1. ZrS2Br2 in C2/m, sheet, 2 layers: r2SCAN+D3(BJ)-ATM theoretical bandgap 1.80 eV
2. AlC3NS2Cl5 in P-1: r2SCAN+rVV10 theoretical bandgap 0.90 eV
3. BaTe6 in P21/m: HSE theoretical bandgap 0.00 eV
4. ordered Mg0.5Zn0.5S in P3m1, at 8 GPa: r²SCAN theoretical bandgap 3.48 eV
5. bcc Li, +2.4% uniaxial strain along [001], other dimensions held: HISS theoretical bandgap 0.00 eV [observed: unstrained Li (bcc, Im-3m): band gap = 0 eV (a metal, no gap)]
6. CsCl-type LaSb in Pm-3m: HSEsol theoretical bandgap 0.00 eV [observed: LaSb (NaCl type, Fm-3m): band gap = 0 eV (a metal, no gap)]
7. TlZn2I5 in C2, on the lattice of CsZn2I5: AM05 theoretical bandgap 3.20 eV
8. ordered In0.5Al0.5P0.5As0.5 in Pmm2: GW (G₀W₀@HSE06) theoretical bandgap 1.90 eV